Computed values

| compound | space group | method | result |
|---|---|---|---|
| Rb2PoCl6 | I4/m | optB86b-vdW | cell volume (Z = 2) 544.4 Å³ |
| Co4Pd3Ni3 | P3m1 | EAM (force field) | unit cell volume 124.0 Å³; number of atoms in the cell 10 |
| Cu24Ta8TeSe31 | R3m | r2SCANh | volume of the conventional unit cell (hexagonal axes, 192 atoms) 4437 Å³; volume per atom 23.11 Å³ |
| KBiP2S6 | P21 | r2SCAN+rVV10 | unit cell volume 478.4 Å³; number of formula units Z 2 |